Simulation summary

lead(IV) sulfide (P4/nmm) by PET-OMat-S (machine-learned potential) => unit cell volume 137.2 Å³, number of formula units Z 2, volume per atom 22.87 Å³
Ag₂SiS₃ (Cc) by HSE06 => unit cell volume 516.5 Å³, number of atoms in the cell 24
SrPt₃P (P4mm) by r²SCAN => unit cell volume (Z = 1) 91.70 Å³, volume per atom 18.34 Å³
Hg₃PAs (P6̄m2) by SevenNet-l3i5 (machine-learned potential) => unit cell volume (5 atoms) 133.3 Å³
KRbLi₂I₄ (Amm2) by PBEsol => unit cell volume 598.3 Å³, number of formula units Z 2, volume per atom 37.39 Å³
Co₂Ni₃Al₃ (Amm2) by BEEF-vdW => unit cell volume 187.8 Å³, number of atoms in the cell 16
Cs4Cu3Ag (Pmm2) by AM05 => unit cell volume 302.6 Å³, number of atoms in the cell 8, volume per atom 37.82 Å³
ZnCd3Te4 (P-43m) by r²SCAN => unit cell volume (8 atoms) 267.8 Å³
MnSc₂O₄ (Fd3̄m) by r2SCAN+U => unit cell volume (56 atoms) 691.0 Å³
CdHgSTe (P3m1) by Stillinger-Weber (force field) => unit cell volume (4 atoms) 116.5 Å³, volume per atom 29.11 Å³
W₄NiGaC₂ (P6̄m2) by HSE06 => unit cell volume (8 atoms) 102.4 Å³
HfZrN (Cmmm) by r²SCAN => unit cell volume 188.6 Å³, number of atoms in the cell 12, volume per atom 15.72 Å³
Ga₂Al₂NP₃ (Cm) by PBEsol => unit cell volume 278.4 Å³, number of formula units Z 2, volume per atom 17.40 Å³
Ca₂Mg₁₀AlIn₂Ga (C2) by PBEsol => unit cell volume 738.5 Å³, number of atoms in the cell 32
defect chalcopyrite zinc thiogallate by OFR2 => unit cell volume 286.9 Å³, number of formula units Z 2, volume per atom 20.49 Å³
In2AgAu3Sn3 (P3m1) by r2SCAN+rVV10 => unit cell volume (9 atoms) 208.8 Å³
Fe₃Ni₈ (C2/m) by r²SCAN => unit cell volume (22 atoms) 239.1 Å³, volume per atom 10.87 Å³
BaPbTi2O6 (P4/mmm) by r²SCAN => unit cell volume 125.0 Å³, number of formula units Z 1
ThCr2Si2-type TlCo₂Se₂ (I4/mmm) by r²SCAN => unit cell volume 209.7 Å³, number of atoms in the cell 10
AgPb₂PaS₅ (Cmc2₁) by r2SCAN+rVV10 => unit cell volume (36 atoms) 892.4 Å³, volume per atom 24.79 Å³
NbMnCo₃Si (R3m) by r²SCAN => unit cell volume (hexagonal axes) 222.3 Å³, number of formula units Z 3, volume per atom 12.35 Å³
Sr₃Lu₄O₉ (R32) by r²SCAN => unit cell volume (hexagonal axes, 48 atoms) 741.4 Å³, volume per atom 15.44 Å³
Ba₅Se₄Te (Immm) by PET-OMat-S (machine-learned potential) => unit cell volume 776.2 Å³, number of formula units Z 2, volume per atom 38.81 Å³
Ca₂ReO₄(AsO₄) (I4̄) by r²SCAN => unit cell volume 298.8 Å³, number of formula units Z 2